Computed values

Ba3CaNb2O9 in P-3m1, (01-12) surface; r²SCAN+rVV10; surface electron affinity χ from a semilocal functional 2.26 eV; surface semi-local DFT ionization potential (IP) 5.58 eV
Hg3GeO2F6 in P-3m1, (10-11) surface; r²SCAN+rVV10; surface electron affinity χ from a semilocal functional 5.89 eV; surface semi-local DFT ionization potential (IP) 8.16 eV
LiTaO2 in #194, (0001) face; r²SCAN+rVV10; surface electron affinity χ from a semilocal functional -0.61 eV; surface semi-local DFT ionization potential (IP) 1.53 eV